Calculated properties

Q: What does HSE06 + SOC give for holes in Ag2CdSnTe4 [I-42m]?
A: The peak τ-scaled power factor σS²/τ at room temperature is 4.9 ×10¹⁰ W/(m K² s), the peak τ-scaled power factor σS²/τ at 600 K is 15 ×10¹⁰ W/(m K² s) and the peak τ-scaled power factor σS²/τ at 900 K is 30 ×10¹⁰ W/(m K² s).

Task: estimate the r2SCAN + SOC result for electrons in RhSn [P213] (remark: The undoped crystal's own electrons and holes change the coefficient by 10 μV/K or more up to 10²¹ per cm³ at 300 K, up to 10²¹ at 600 K and up to 10²¹ at 900 K, and the second set's often at heavier doping and lower temperature too. Those values, of which some even have their sign reversed, hang on the overlap, and on giving electrons and holes the same relaxation time. HSE06 gives these bands no gap).
Answer: peak τ-scaled power factor σS²/τ at room temperature 0.19 ×10¹⁰ W/(m K² s), peak τ-scaled power factor σS²/τ at 600 K 0.45 ×10¹⁰ W/(m K² s) and peak τ-scaled power factor σS²/τ at 900 K 1.7 ×10¹⁰ W/(m K² s)

Task: estimate the r2SCAN + SOC result for holes in CdGa4Sb4Se [R3m] (remark: The undoped crystal's own electrons and holes change the coefficient by 10 μV/K or more up to 10¹⁸ per cm³ at 600 K and up to 10¹⁹ at 900 K, and the second set's often at heavier doping and lower temperature too. Those values, of which some even have their sign reversed, hang on the gap, and on giving electrons and holes the same relaxation time. r2SCAN usually makes a gap too narrow. HSE06 gives these bands a gap of 0.60 eV).
Answer: peak τ-scaled power factor σS²/τ at room temperature 2.7 ×10¹⁰ W/(m K² s), peak τ-scaled power factor σS²/τ at 600 K 8.5 ×10¹⁰ W/(m K² s) and peak τ-scaled power factor σS²/τ at 900 K 17 ×10¹⁰ W/(m K² s)

Q: What does r2SCAN + SOC give for n-type carriers in ZnGeAsP [I2_12_12_1]?
A: The max. power factor/τ (Seebeck magnitude ≥ 100 μV/K, T = 300 K) is 19 ×10¹⁰ W/(m K² s).

Task: estimate the r2SCAN + SOC result for holes in KZnAs [P63/mmc] (remark: The undoped crystal's own electrons and holes change the coefficient by 10 μV/K or more up to 10¹⁸ per cm³ at 900 K, and the second set's often at heavier doping and lower temperature too. Those values hang on the gap, and on giving electrons and holes the same relaxation time. r2SCAN usually makes a gap too narrow. HSE06 gives these bands a gap of 1.15 eV).
Answer: peak τ-scaled power factor σS²/τ at room temperature 9.4 ×10¹⁰ W/(m K² s), peak τ-scaled power factor σS²/τ at 600 K 30 ×10¹⁰ W/(m K² s) and peak τ-scaled power factor σS²/τ at 900 K 53 ×10¹⁰ W/(m K² s)

Q: What does r2SCAN + SOC give for n-type carriers in tin(II) oxide (SnO) [Pbcm]?
A: The peak τ-scaled power factor σS²/τ at room temperature is 14 ×10¹⁰ W/(m K² s), the peak τ-scaled power factor σS²/τ at 600 K is 44 ×10¹⁰ W/(m K² s) and the peak τ-scaled power factor σS²/τ at 900 K is 76 ×10¹⁰ W/(m K² s).

Q: What does r2SCAN + SOC give for n-type carriers in CaBiSbO6 [P-31c]?
A: The peak τ-scaled power factor σS²/τ at room temperature is 2.8 ×10¹⁰ W/(m K² s), the peak τ-scaled power factor σS²/τ at 600 K is 7.6 ×10¹⁰ W/(m K² s) and the peak τ-scaled power factor σS²/τ at 900 K is 13 ×10¹⁰ W/(m K² s).

Task: estimate the HSE06 + SOC result for electrons in CaSb2F12 [P-1].
Answer: peak τ-scaled power factor σS²/τ at room temperature 3.7 ×10¹⁰ W/(m K² s), peak τ-scaled power factor σS²/τ at 600 K 10 ×10¹⁰ W/(m K² s) and peak τ-scaled power factor σS²/τ at 900 K 16 ×10¹⁰ W/(m K² s)

Task: estimate the r2SCAN + SOC result for hole carriers in Tb3WB7 [Cmcm] (remark: The undoped crystal's own electrons and holes change the coefficient by 10 μV/K or more up to 10²¹ per cm³ at 300 K, up to 10²¹ at 600 K and up to 10²¹ at 900 K, and the second set's often at heavier doping and lower temperature too. Those values, of which some even have their sign reversed, hang on the overlap, and on giving electrons and holes the same relaxation time. r2SCAN can close a real gap. In the DFT code and without spin-orbit coupling, HSE06 gives these bands no gap).
Answer: peak τ-scaled power factor σS²/τ at room temperature 16 ×10¹⁰ W/(m K² s), peak τ-scaled power factor σS²/τ at 600 K 12 ×10¹⁰ W/(m K² s) and peak τ-scaled power factor σS²/τ at 900 K 5.0 ×10¹⁰ W/(m K² s)

Task: estimate the r2SCAN + SOC result for hole carriers in Hf3SiO8 [I-42m].
Answer: peak τ-scaled power factor σS²/τ at room temperature 24 ×10¹⁰ W/(m K² s), peak τ-scaled power factor σS²/τ at 600 K 43 ×10¹⁰ W/(m K² s) and peak τ-scaled power factor σS²/τ at 900 K 46 ×10¹⁰ W/(m K² s)

Q: What does r2SCAN + SOC give for n-type carriers in Ag2Hf(PO4)2 [P-3]?
A: The peak τ-scaled power factor σS²/τ at room temperature is 3.2 ×10¹⁰ W/(m K² s), the peak τ-scaled power factor σS²/τ at 600 K is 8.5 ×10¹⁰ W/(m K² s) and the peak τ-scaled power factor σS²/τ at 900 K is 15 ×10¹⁰ W/(m K² s).

Q: What does r2SCAN + SOC give for n-type carriers in strontium lutetium oxide (SrLu2O4) [Pnma]?
A: The peak τ-scaled power factor σS²/τ at room temperature is 3.9 ×10¹⁰ W/(m K² s), the peak τ-scaled power factor σS²/τ at 600 K is 11 ×10¹⁰ W/(m K² s) and the peak τ-scaled power factor σS²/τ at 900 K is 19 ×10¹⁰ W/(m K² s).

Task: estimate the r2SCAN + SOC result for n-type carriers in melilite-type Na2ZnV2O7 (remark: The electrons are so heavy that they may hop rather than move in bands, which the calculation assumes).
Answer: peak τ-scaled power factor σS²/τ at room temperature 6.9 ×10¹⁰ W/(m K² s), peak τ-scaled power factor σS²/τ at 600 K 5.8 ×10¹⁰ W/(m K² s) and peak τ-scaled power factor σS²/τ at 900 K 5.2 ×10¹⁰ W/(m K² s)

Task: estimate the HSE06 + SOC result for n-type carriers in Sr2Mg(BO3)2 [C2/m].
Answer: max. power factor/τ (Seebeck magnitude ≥ 100 μV/K, T = 600 K) 8.8 ×10¹⁰ W/(m K² s) and max. power factor/τ (Seebeck magnitude ≥ 100 μV/K, T = 900 K) 22 ×10¹⁰ W/(m K² s)

Q: What does r2SCAN + SOC give for hole carriers in rubidium strontium orthophosphate (RbSrPO4) [Pnma]?
A: The peak τ-scaled power factor σS²/τ at room temperature is 9.3 ×10¹⁰ W/(m K² s).

Q: What does r2SCAN + SOC give for hole carriers in BaLa2ZnO5 [I4/mcm]?
A: The peak τ-scaled power factor σS²/τ at room temperature is 8.9 ×10¹⁰ W/(m K² s), the peak τ-scaled power factor σS²/τ at 600 K is 23 ×10¹⁰ W/(m K² s) and the peak τ-scaled power factor σS²/τ at 900 K is 31 ×10¹⁰ W/(m K² s).

Q: What does r2SCAN + SOC give for n-type carriers in Cd3BeS4 [I-42m]?
A: The peak τ-scaled power factor σS²/τ at room temperature is 1.8 ×10¹⁰ W/(m K² s), the peak τ-scaled power factor σS²/τ at 600 K is 5.0 ×10¹⁰ W/(m K² s) and the peak τ-scaled power factor σS²/τ at 900 K is 8.9 ×10¹⁰ W/(m K² s).

Q: What does HSE06 + SOC give for holes in SnN2S2 [C2/m]?
A: The peak τ-scaled power factor σS²/τ at 600 K is 61 ×10¹⁰ W/(m K² s) and the peak τ-scaled power factor σS²/τ at 900 K is 72 ×10¹⁰ W/(m K² s).

Q: What does r2SCAN + SOC give for hole carriers in Na4OBr2 [I4/mmm] (remark: The holes are so heavy that they may hop rather than move in bands, which the calculation assumes)?
A: The peak τ-scaled power factor σS²/τ at room temperature is 17 ×10¹⁰ W/(m K² s), the peak τ-scaled power factor σS²/τ at 600 K is 22 ×10¹⁰ W/(m K² s) and the peak τ-scaled power factor σS²/τ at 900 K is 21 ×10¹⁰ W/(m K² s).

Q: What does HSE06 + SOC give for n-type carriers in thorium(IV) selenide (ThSe2) [Pnma]?
A: The peak τ-scaled power factor σS²/τ at room temperature is 3.6 ×10¹⁰ W/(m K² s), the peak τ-scaled power factor σS²/τ at 600 K is 9.1 ×10¹⁰ W/(m K² s) and the peak τ-scaled power factor σS²/τ at 900 K is 16 ×10¹⁰ W/(m K² s).

Q: What does r2SCAN + SOC give for hole carriers in SrNi2S4 [P2_1/m] (remark: The undoped crystal's own electrons and holes change the coefficient by 10 μV/K or more up to 10¹⁹ per cm³ at 600 K and up to 10²⁰ at 900 K, and the second set's often at heavier doping and lower temperature too. Those values, of which some even have their sign reversed, hang on the gap, and on giving electrons and holes the same relaxation time. r2SCAN usually makes a gap too narrow)?
A: The peak τ-scaled power factor σS²/τ at room temperature is 12 ×10¹⁰ W/(m K² s), the peak τ-scaled power factor σS²/τ at 600 K is 15 ×10¹⁰ W/(m K² s) and the peak τ-scaled power factor σS²/τ at 900 K is 16 ×10¹⁰ W/(m K² s).

Q: What does r2SCAN + SOC give for n-type carriers in hafnium pentatelluride (HfTe5) [Cmcm] (remark: The undoped crystal's own electrons and holes change the coefficient by 10 μV/K or more up to 10¹⁹ per cm³ at 300 K, up to 10²⁰ at 600 K and up to 10²⁰ at 900 K, and the second set's often at heavier doping and lower temperature too. Those values hang on the gap, and on giving electrons and holes the same relaxation time. r2SCAN can close a real gap. HSE06 gives these bands a gap of 0.06 eV)?
A: The peak τ-scaled power factor σS²/τ at room temperature is 81 ×10¹⁰ W/(m K² s), the peak τ-scaled power factor σS²/τ at 600 K is 150 ×10¹⁰ W/(m K² s) and the peak τ-scaled power factor σS²/τ at 900 K is 170 ×10¹⁰ W/(m K² s).

Task: estimate the r2SCAN + SOC result for hole carriers in sodalite-type Sr4Al6O12Se (remark: The holes are so heavy that they may hop rather than move in bands, which the calculation assumes).
Answer: peak τ-scaled power factor σS²/τ at room temperature 2.2 ×10¹⁰ W/(m K² s), peak τ-scaled power factor σS²/τ at 600 K 1.2 ×10¹⁰ W/(m K² s) and peak τ-scaled power factor σS²/τ at 900 K 0.87 ×10¹⁰ W/(m K² s)

Q: What does r2SCAN + SOC give for hole carriers in tungsten(IV) telluride (WTe2) [Pmn2_1] (remark: The undoped crystal's own electrons and holes change the coefficient by 10 μV/K or more up to 10²⁰ per cm³ at 300 K, up to 10²¹ at 600 K and up to 10²¹ at 900 K, and the second set's often at heavier doping and lower temperature too. Those values, of which some even have their sign reversed, hang on the overlap, and on giving electrons and holes the same relaxation time. r2SCAN can close a real gap. HSE06 gives these bands no gap)?
A: The peak τ-scaled power factor σS²/τ at room temperature is 11 ×10¹⁰ W/(m K² s), the peak τ-scaled power factor σS²/τ at 600 K is 22 ×10¹⁰ W/(m K² s) and the peak τ-scaled power factor σS²/τ at 900 K is 22 ×10¹⁰ W/(m K² s).